Formula, Symmetry, Functional, Remark, Result
Ti2Rh, I4/mmm, DFT-PBE, -, cell volume V (6 atoms) 92.64 Å³
Mo-Ta-W compound MoTa2W3, "Cmm2, orthorhombic", optB88-vdW, -, cell volume V 200.1 Å³; number of atoms in the cell 12; volume per atom 16.68 Å³
titanium nitride Ti8N5, "P-4m2, tetragonal", DFT-r2SCAN, -, cell volume V (13 atoms) 150.0 Å³
Nb-Pd compound Nb8Pd, "I4/mmm, tetragonal", r2SCAN+SOC, -, cell volume V (18 atoms) 318.1 Å³
Al2Ti2GeO9, "C2/c, monoclinic", DFT-r2SCAN, -, cell volume V 530.3 Å³; number of atoms in the cell 56
zirconium vanadium nitride ZrVN2, "P4/mmm, tetragonal", DFT-r2SCAN, doubtful, cell volume V 43.78 Å³; number of atoms in the cell 4; volume per atom 10.95 Å³
C40 NbSi2, P6222, DFT-PBE, -, cell volume V 132.6 Å³; number of atoms in the cell 9
Au-Ag-Pb compound AuAgPb4, "P4/mmm, tetragonal", DFT-HSE06, -, cell volume V (6 atoms) 170.5 Å³; volume per atom 28.41 Å³
In4GaP4Sb, Imm2, DFT-r2SCAN, -, cell volume V (20 atoms) 525.3 Å³
PbFI, "P4/nmm, tetragonal", DFT-PBEsol, -, cell volume V (6 atoms) 157.1 Å³; volume per atom 26.18 Å³
Ga3Al3Sb2P4, "Cm, monoclinic", PET-OMAD-S (machine-learned potential), -, cell volume V (24 atoms) 544.9 Å³
Sc-Ga compound Sc3Ga4, "Immm, orthorhombic", DFT-r2SCAN, -, cell volume V 261.1 Å³; number of formula units Z 2
Au-Cu compound AuCu3, "I4/mmm, tetragonal", DFT-r2SCAN, -, cell volume V (Z = 2) 104.6 Å³; volume per atom 13.07 Å³
Sc4FeCu3, Pmmm, DFT-PBEsol, -, cell volume V (Z = 1) 128.3 Å³; volume per atom 16.04 Å³
wurtzite cadmium(II) telluride, "P6_3mc, hexagonal", Stillinger-Weber (force field), -, cell volume V (Z = 2) 135.9 Å³
LaV2Si2C, P4/mmm, DFT-r2SCAN, -, cell volume V (6 atoms) 92.69 Å³